Simulation summary

r²SCAN+rVV10 gives Ho3AsSeS (P63mc) (remark: 4f levels left out) a calculated band gap of 0.00 eV.

r2SCAN gives ScNb3(PO4)6 (R3) a rms displacement at 298 K (O, c) of 0.117 Å and a rms displacement at 298 K (O, perpendicular to c) of 0.112 Å.

r2SCAN gives Y₂Zn₂Al (Cmmm, orthorhombic) a width of hyperbolic range of 0.00 eV and a mean interband ε2 from 800 to 2500 nm of 29.

r²SCAN+rVV10 predicts that C10H6O4N4 (Fmmm) has an elastic constant (C44) of 62.2 GPa, an elastic constant (C55) of 1.4 GPa and an elastic constant (C66) of 1.1 GPa.

G0W0@r²SCAN (with r²SCAN's spin-orbit coupling added) gives CdGa4As4S (I-4) a calculated least direct gap by G0W0 with spin-orbit coupling of 1.31 eV and a calculated excess of the least direct gap over the band gap by G0W0 with spin-orbit coupling of 0.00 eV.

r²SCAN+rVV10 gives C₁₂H₁₉BiCl₂N₂ (P1̄, triclinic) an electron density of states mass of 4.8 m_e, an effective density of conduction states at 300 K of 2.6e+20 per cm³, a distance to the next conduction band of 0.07 eV, a hole mass of 7.6 m_e, a hole density of states mass of 6.3 m_e and an effective density of valence states at 300 K of 4e+20 per cm³.

r2SCAN predicts that Ce₅Mn₂B₆ (R3̄m, rhombohedral) has an electrons per atom (filled shells, Ce 5d) of 2.4, a band centre from the Fermi level (filled shells, Ce 5d) of -1.87 eV, an electrons per atom (filled shells, Ce 4f) of 1.1, a band centre from the Fermi level (filled shells, Ce 4f) of -0.54 eV, an electrons per atom (filled shells, Mn 3d) of 5.7 and a band centre from the Fermi level (filled shells, Mn 3d) of -2.51 eV.

PET-OMat-S (machine-learned potential) predicts that HgAl₂ (Fm3̄m, cubic) (on the lattice of AuAl2) has a lowest optical phonon at the zone centre (negative if imaginary) of 248.5 cm⁻¹.